{"compound": "orthorhombic Pd3Ge", "space_group": "Pnma, no. 62", "method": "DFT (r2SCAN)", "formation enthalpy [eV/atom]": -0.4}
{"compound": "tetragonal CuIn2AsTe2", "space_group": "I-4m2, no. 119", "method": "PET-OMat-S (machine-learned potential)", "formation enthalpy [eV/atom]": -0.3}